Calculated properties

Task: estimate the HSE06 hybrid DFT result for Sr2Pb5Cu2S8 (P-1).
Answer: calculated band gap E_g 1.65 eV

Q: What does r2SCAN meta-GGA give for orthorhombic BaGe2 (evaluated at temperature T = 600 K)?
A: The a-axis κ_ph within one 100 nm crystallite is 0.45 W/mK, the intragranular κ_lat along the b axis (grain size 100 nm) is 0.55 W/mK and the intragranular κ_lat along the c axis (grain size 100 nm) is 0.50 W/mK.